First-principles data

LiTaN2 (I-42d) by PET-MAD-S 1.6+D3(BJ) (machine-learned potential) -> unit cell volume 206.6 Å³, number of formula units Z 4
Hf3V2O10 (R-3m) by DFT (r2SCAN) -> cell volume V (hexagonal axes, 45 atoms) 445.7 Å³, volume per atom 9.904 Å³
Ba3SnS (R3c) by DFT (r2SCAN) -> unit-cell volume (hexagonal axes, Z = 6) 1265 Å³, volume per atom 42.17 Å³
Ag3AsS4 (Pmn2_1) by r2SCAN+rVV10 -> volume of the conventional unit cell (Z = 2) 349.0 Å³, volume per atom 21.81 Å³
PbHfO3 (R3c) by DFT (LDA) -> unit cell volume (hexagonal axes, 30 atoms) 406.9 Å³
LiFeCO4 (Pnma) by PBE+U -> unit-cell volume 276.9 Å³, number of atoms in the cell 28
Pd6SnSb (Fm-3m) by DFT (r2SCAN) -> cell volume 515.8 Å³, number of atoms in the cell 32, volume per atom 16.12 Å³
WSSe (R3m) by PBE+D3(BJ) -> unit cell volume (hexagonal axes) 167.2 Å³, number of atoms in the cell 9
BiOF (R-3m) by r2SCAN+D3(BJ) -> unit cell volume (hexagonal axes) 274.9 Å³, number of formula units Z 6
PrPtSn (P-62m) by DFT (r2SCAN) -> volume of the unit cell 210.1 Å³, number of formula units Z 3
defect chalcopyrite CdGa2Se4 by DFT (PBEsol) -> unit cell volume 353.8 Å³, number of formula units Z 2
NaSbBr6 (R-3) by r2SCAN+rVV10 -> cell volume V (hexagonal axes, 24 atoms) 737.3 Å³
Cd5SeS4 (I-4) by DFT (r2SCAN) -> unit cell volume 520.6 Å³, number of atoms in the cell 20, volume per atom 26.03 Å³
SrPd4Si4 (P4_2/nmc) by DFT (r2SCAN) -> cell volume 303.5 Å³, number of atoms in the cell 18, volume per atom 16.86 Å³
Zr5TaRu8Ga2 (P2/m) by DFT (r2SCAN) -> cell volume 258.4 Å³, number of formula units Z 1, volume per atom 16.15 Å³
face-centered cubic Co by MEAM (force field) -> volume of the conventional unit cell 44.23 Å³, number of atoms in the cell 4
Ta2Nb3Hg (Cmmm) by DFT (PBEsol) -> volume of the unit cell (12 atoms) 213.5 Å³
ThCu2 (P6/mmm) by MACE-MPA-0 (machine-learned potential) -> cell volume V (3 atoms) 59.12 Å³
SiGe (P3m1) by DFT (r2SCAN) -> unit cell volume 170.5 Å³, number of formula units Z 4
WMoS4 (P-6m2) by DFT (LDA) -> unit cell volume 102.0 Å³, number of atoms in the cell 6
PbSi3 (Fmm2) by optB88-vdW -> unit cell volume 432.9 Å³, number of atoms in the cell 16
Mn2FeAl (Fm-3m) by PET-OMat-S (machine-learned potential) (remark: not the ground state) -> volume of the unit cell 195.1 Å³, number of atoms in the cell 16
MgTa2O6 (P42/mnm) by DFT (PBE) -> cell volume 209.0 Å³, number of formula units Z 2
SrFeScO4 (C2/m) by r2SCAN+U -> cell volume (Z = 4) 337.1 Å³
Ga4B3P7 (R3m) by r2SCAN+D3(BJ)-ATM -> unit cell volume (hexagonal axes) 685.9 Å³, number of formula units Z 3, volume per atom 16.33 Å³
NaPb2NbO5 (P4mm) by vdW-DF-cx -> unit cell volume (9 atoms) 142.4 Å³, volume per atom 15.82 Å³
Y3ScAl2In2N8 (P2/m) by DFT (PBEsol) -> cell volume V (16 atoms) 193.1 Å³
SbSe (Imm2) by r2SCAN+rVV10 -> cell volume 235.0 Å³, number of atoms in the cell 8
BaLaAgTe3 (P2_1/m) by r2SCAN+rVV10 -> volume of the unit cell 427.3 Å³, number of atoms in the cell 12
GeSi5C2 (P3m1) by PET-OMAD-S (machine-learned potential) -> volume of the conventional unit cell 118.5 Å³, number of atoms in the cell 8
AlIn2Ga3As6 (P31m) by DFT (PBEsol) -> unit cell volume (12 atoms) 295.0 Å³
ZrSi2GeO8 (Cm) by DFT (PBEsol) -> unit cell volume (24 atoms) 251.9 Å³